Simulation summary

Q: What does PBE give for HfTi (C2, no. 5)?
A: The cell volume is 239.7 Å³, the number of formula units Z is 6 and the volume per atom is 19.98 Å³.